First-principles data

Sn5RhLa (space group P4/mmm) by r2SCAN => mean La Bader volume 22.3 Å3, mean Rh Bader volume 20.5 Å3, mean Sn Bader volume 26.1 Å3
scheelite ZrGeO4 by vdW-DF-cx => elastic stiffness c33 321 GPa, elastic stiffness c44 76.6 GPa, elastic stiffness c66 94.7 GPa
Ni8YCaC2 (space group P6/mmm) by r2SCAN => volume-normalised absorption cross-section of a small spherical particle in water over 400–700 nm 16 μm²/μm³, volume-normalised absorption cross-section of a small spherical particle in water over 700–1350 nm 5.5 μm²/μm³
ScAl2N3 (space group I-4m2), -1% uniaxial strain along [001] by DD-RSH-CAM => calculated E_gap 4.28 eV
Pt2Hf (space group Cmcm) by r2SCAN => density of states at the Fermi level with spin-orbit coupling 0.64 per eV per atom, E_coh (SOC) 6.52 eV per atom
ZnRhZrSc (space group F-43m) by r2SCAN => scandium 3d occupation number per atom 1.9, mean energy of the filled scandium 3d states measured from the Fermi level -2.24 eV, zirconium 4d occupation number per atom 3.3, mean energy of the filled zirconium 4d states measured from the Fermi level -2.21 eV, rhodium 4d occupation number per atom 8.3, mean energy of the filled rhodium 4d states measured from the Fermi level -2.96 eV
PaLi2K2Te4 (space group C2/m) by r2SCAN+rVV10 => Bader partial charge averaged over K sites 0.81 e, Bader partial charge averaged over Li sites 0.87 e, Bader partial charge averaged over Pa sites 1.92 e, Bader partial charge averaged over Te sites -1.32 e
CdI2-type ZrTe2 by r2SCAN+D4 => G-modulus 18 GPa, E-modulus 43 GPa